crystal	space group	functional	result
lead germanide PbGe7	P3m1, trigonal	GGA-PBEsol	unit cell volume (Z = 1) 198.7 Å³; volume per atom 24.84 Å³
RbTaO2F2	P4/mmm	r²SCAN+rVV10	cell volume V 97.14 Å³; number of atoms in the cell 6